First-principles data

formula, space group, method, result
Na2CaVO(PO4)2, Pnma, hybrid DFT (HSE06), highest V on-site moment magnitude within atom-centered spheres 0.73 μ_B; highest O on-site moment magnitude within atom-centered spheres 0.11 μ_B
Ni3Sn(PO4)4, Pm, hybrid DFT (HSE06), highest Ni on-site moment magnitude within atom-centered spheres 1.70 μ_B; highest O on-site moment magnitude within atom-centered spheres 0.15 μ_B